According to r2SCAN+rVV10, rhombohedral In₃Cs₂Br₉ (space group R3m) has a conventional cell volume (hexagonal axes, Z = 3) of 1425 Å³.